DFT results

SrPd<sub>2</sub>SnP (I4mm, tetragonal), -1.2% equibiaxial strain in (001)
functional: PBEsol+DMFT
electronic specific-heat coefficient γ: 4.120 mJ/(mol K²)

NbMoCN (R3m, rhombohedral)
functional: PBEsol+DMFT
electronic specific-heat coefficient γ: 3.964 mJ/(mol K²)

Cr<sub>6</sub>AlGa<sub>2</sub>C<sub>3</sub> (C2/m, monoclinic)
functional: PBEsol+DMFT
electronic specific-heat coefficient γ: 54.65 mJ/(mol K²)

ScTi<sub>2</sub>N<sub>3</sub> (P-3m1, trigonal)
functional: PBEsol+DMFT
electronic specific-heat coefficient γ: 5.886 mJ/(mol K²)

La2Cr2CSi2 (I4/mmm)
functional: PBEsol+DMFT
electronic specific-heat coefficient γ: 17.703 mJ/(mol K²)

Co4Ga3Al (P4/mmm)
functional: PBEsol+DMFT
electronic specific-heat coefficient γ: 13.392 mJ/(mol K²)

infinite-layer SrCuO2 (P4/mmm)
functional: PBEsol+DMFT
electronic specific-heat coefficient γ: 2.808 mJ/(mol K²)

Ti2ZnGa (P4/mmm), +2.4% biaxial strain in the (001) plane
functional: PBEsol+DMFT
electronic specific-heat coefficient γ: 12.340 mJ/(mol K²)

PdGaO<sub>2</sub> (R-3m, rhombohedral)
functional: PBEsol+DMFT
electronic specific-heat coefficient γ: 1.496 mJ/(mol K²)

Co<sub>2</sub>AgAl<sub>3</sub> (P3m1, trigonal), fixed Co<sub>2</sub>CuAl<sub>3</sub> cell
functional: PBEsol+DMFT
electronic specific-heat coefficient γ: 53.640 mJ/(mol K²)

Lu<sub>3</sub>NiGa<sub>2</sub>Zn<sub>3</sub> (P-62m, hexagonal)
functional: PBEsol+DMFT
electronic specific-heat coefficient γ: 14.130 mJ/(mol K²)

B2 RuGa (Pm-3m)
functional: PBEsol+DMFT
electronic specific-heat coefficient γ: 5.320 mJ/(mol K²)